Formula  Space group  System  Functional  Remark  Result
orthorhombic Ra2YSbO6  Immm  lattice parameters set to Ra2YBiO6 values  HSE06+BSE  -  binding energy of the lowest direct exciton 0.644 eV; refractive index at 589 nm with excitons 2.077
tetragonal Sr2Cu2CoO2S2  I4/mmm  -  r2SCAN meta-GGA  -  rms displacement at 298 K (O, c) 0.115 Å; rms displacement at 298 K (O, perpendicular to c) 0.078 Å; rms displacement at 298 K (S, c) 0.102 Å; rms displacement at 298 K (S, perpendicular to c) 0.091 Å
triclinic Ba3Bi2O6  P-1  holes in the valence band  r2SCAN+SOC  The holes are so heavy that they may hop rather than move in bands, which the calculation assumes  Seebeck coefficient at 900 K (doping 1e+18 per cm³) 751 μV/K; Seebeck coefficient at 900 K (doping 1e+19 per cm³) 552 μV/K; Seebeck coefficient at 900 K (doping 1e+20 per cm³) 354 μV/K; Seebeck coefficient at 900 K (doping 1e+21 per cm³) 157 μV/K
orthorhombic Ba2Rh5Ga4  Fmmm  -  r2SCAN meta-GGA  -  interband ε2 (0.5 eV) 83; interband ε2 (0.75 eV) 38; interband ε2 (1 eV) 27; interband ε2 (1.25 eV) 27; interband ε2 (1.5 eV) 19; interband ε2 (2 eV) 14
TlScF6  R-3  at 10 GPa  MACE-MPA-0 (machine-learned potential)  -  lowest optical phonon at the zone centre (negative if imaginary) 44.59 cm⁻¹
monoclinic Ca2Mg2PAsI2  P2/m  -  HSE06 hybrid DFT  -  volume 28 Å³ per atom
hexagonal Mg2Ga  P-62c  -  r2SCAN meta-GGA  -  interband ε2 (0.5 eV) 82; interband ε2 (0.75 eV) 84; interband ε2 (1 eV) 51; interband ε2 (1.25 eV) 44; interband ε2 (1.5 eV) 55; interband ε2 (2 eV) 43
monoclinic PdSeO3  P2_1/m  biaxial ε∥ = -1.6%, (001) plane  r2SCAN0  -  calculated smallest direct gap 4.155 eV
monoclinic Ag2ZnF6  P2_1/c  -  r2SCAN meta-GGA  -  hole mass (along b) 8.8 m_e; hole mass (at 2° from c) 34 m_e
brannerite-type CdV2O6  -  conduction electrons  r2SCAN+SOC  -  Seebeck coefficient at 300 K (doping 1e+18 per cm³) -733 μV/K; Seebeck coefficient at 300 K (doping 1e+19 per cm³) -534 μV/K; Seebeck coefficient at 300 K (doping 1e+20 per cm³) -338 μV/K; Seebeck coefficient at 300 K (doping 1e+21 per cm³) -158 μV/K
hexagonal Pd2Te  P6_3/mmc  -  r2SCAN+rVV10  -  density of states within about 0.2 eV of the Fermi level 0.593 states/eV per atom
tetragonal Lu2Cu2In  P4/mbm  -  HSE06 hybrid DFT  doubtful: it includes the strain energy of another functional's geometry  formation energy -0.4 eV per atom